DFT results

Within DFT-r2SCAN, Ti2MoC2 (C2/m, No. 12) is found to have an imaginary part of the interband dielectric function at 3 eV of 16 and an imaginary part of the interband dielectric function at 5 eV of 11. Within DFT-r2SCAN, FeNi4Rh4 (I4/mmm, No. 139) is found to have an imaginary part of the interband dielectric function at 3 eV of 17 and an imaginary part of the interband dielectric function at 5 eV of 5.7. Ca5Pt2Sb (I4/mcm, No. 140) was studied in DFT-r2SCAN, where its imaginary part of the interband dielectric function at 0.5 eV equals 39, its imaginary part of the interband dielectric function at 0.75 eV equals 35, its imaginary part of the interband dielectric function at 1 eV equals 18, its imaginary part of the interband dielectric function at 1.25 eV equals 12, its imaginary part of the interband dielectric function at 1.5 eV equals 8.3 and its imaginary part of the interband dielectric function at 2 eV equals 9.2. GeTeSe (C2/m, No. 12) was studied in r2SCAN+rVV10, where its imaginary part of the interband dielectric function at 3 eV equals 8.1 and its imaginary part of the interband dielectric function at 5 eV equals 9.1. Hf2Pt9Zn (P4/mmm, No. 123) was studied in DFT-r2SCAN, where its imaginary part of the interband dielectric function at 0.5 eV equals 31, its imaginary part of the interband dielectric function at 0.75 eV equals 28, its imaginary part of the interband dielectric function at 1 eV equals 23, its imaginary part of the interband dielectric function at 1.25 eV equals 24, its imaginary part of the interband dielectric function at 1.5 eV equals 22 and its imaginary part of the interband dielectric function at 2 eV equals 39. Within r2SCAN+U, BaAcMnO4 (I4mm) is found to have an imaginary part of the interband dielectric function at 0.5 eV of 4.8, an imaginary part of the interband dielectric function at 0.75 eV of 3.9, an imaginary part of the interband dielectric function at 1 eV of 3.2, an imaginary part of the interband dielectric function at 1.25 eV of 3.4, an imaginary part of the interband dielectric function at 1.5 eV of 2.0 and an imaginary part of the interband dielectric function at 2 eV of 1.6. Mn6Ni16Si7 G-phase was studied in DFT-r2SCAN, where its imaginary part of the interband dielectric function at 3 eV equals 13 and its imaginary part of the interband dielectric function at 5 eV equals 7.2. Within DFT-r2SCAN, Sr2ZnSi (Amm2, No. 38) is found to have an imaginary part of the interband dielectric function at 3 eV of 8.5 and an imaginary part of the interband dielectric function at 5 eV of 5.6. Within DFT-r2SCAN, Mg2Ni3Ir (R-3m, No. 166) is found to have an imaginary part of the interband dielectric function at 3 eV of 8.6 and an imaginary part of the interband dielectric function at 5 eV of 7.2. Within DFT-r2SCAN, Cu3Au2Ga2 (C2/m) is found to have an imaginary part of the interband dielectric function at 3 eV of 10 and an imaginary part of the interband dielectric function at 5 eV of 5.6. Within DFT-r2SCAN, ScMg2Cu (Cmcm) is found to have an imaginary part of the interband dielectric function at 0.5 eV of 76, an imaginary part of the interband dielectric function at 0.75 eV of 72, an imaginary part of the interband dielectric function at 1 eV of 44, an imaginary part of the interband dielectric function at 1.25 eV of 33, an imaginary part of the interband dielectric function at 1.5 eV of 26 and an imaginary part of the interband dielectric function at 2 eV of 15. BaMgCu2 (R-3m, No. 166) was studied in DFT-r2SCAN, where its imaginary part of the interband dielectric function at 0.5 eV equals 40, its imaginary part of the interband dielectric function at 0.75 eV equals 36, its imaginary part of the interband dielectric function at 1 eV equals 23, its imaginary part of the interband dielectric function at 1.25 eV equals 17, its imaginary part of the interband dielectric function at 1.5 eV equals 15 and its imaginary part of the interband dielectric function at 2 eV equals 7.2. rock-salt SnP (Fm-3m, No. 225) was studied in DFT-r2SCAN, where its imaginary part of the interband dielectric function at 3 eV equals 21 and its imaginary part of the interband dielectric function at 5 eV equals 4.6. Within DFT-r2SCAN, Pd4Ag3Al (I4/mmm) is found to have an imaginary part of the interband dielectric function at 3 eV of 9.0 and an imaginary part of the interband dielectric function at 5 eV of 4.5. Within DFT-r2SCAN, Ti3Nb (Pmmn) is found to have an imaginary part of the interband dielectric function at 0.5 eV of 67, an imaginary part of the interband dielectric function at 0.75 eV of 46, an imaginary part of the interband dielectric function at 1 eV of 40, an imaginary part of the interband dielectric function at 1.25 eV of 32, an imaginary part of the interband dielectric function at 1.5 eV of 30 and an imaginary part of the interband dielectric function at 2 eV of 28. YSc3Au4 (R-3m, No. 166) was studied in DFT-r2SCAN, where its imaginary part of the interband dielectric function at 3 eV equals 7.4 and its imaginary part of the interband dielectric function at 5 eV equals 6.8.